Q: What does HSE06+SOC give for free holes in silver tantalum telluride Ag3TaTe4 (#215)?
A: The thermopower S with 1e+18 carriers/cm³ at 900 K is 642 μV/K, the thermopower S with 1e+19 carriers/cm³ at 900 K is 444 μV/K, the thermopower S with 1e+20 carriers/cm³ at 900 K is 255 μV/K and the thermopower S with 1e+21 carriers/cm³ at 900 K is 100 μV/K.

Q: What does HSE06+SOC give for conduction electrons in calcium niobium oxide CaNb2O6 (#12)?
A: The thermopower S with 1e+18 carriers/cm³ at 900 K is -737 μV/K, the thermopower S with 1e+19 carriers/cm³ at 900 K is -539 μV/K, the thermopower S with 1e+20 carriers/cm³ at 900 K is -343 μV/K and the thermopower S with 1e+21 carriers/cm³ at 900 K is -169 μV/K.

Q: What does r2SCAN+SOC give for free holes in potassium tungsten oxide K2WO4 (#12)?
A: The thermopower S with 1e+18 carriers/cm³ at 900 K is 799 μV/K, the thermopower S with 1e+19 carriers/cm³ at 900 K is 601 μV/K, the thermopower S with 1e+20 carriers/cm³ at 900 K is 403 μV/K and the thermopower S with 1e+21 carriers/cm³ at 900 K is 211 μV/K.

Q: What does r2SCAN+SOC give for conduction electrons in ordered InSe0.5S0.5 (#156) (remark: The undoped crystal's own electrons and holes change the coefficient by 10 μV/K or more up to 10¹⁸ per cm³ at 900 K, and the second set's often at heavier doping and lower temperature too. Those values hang on the gap, and on giving electrons and holes the same relaxation time. r2SCAN usually makes a gap too narrow. HSE06 gives these bands a gap of 1.04 eV)?
A: The thermopower S with 1e+18 carriers/cm³ at 900 K is -454 μV/K, the thermopower S with 1e+19 carriers/cm³ at 900 K is -320 μV/K and the thermopower S with 1e+20 carriers/cm³ at 900 K is -185 μV/K.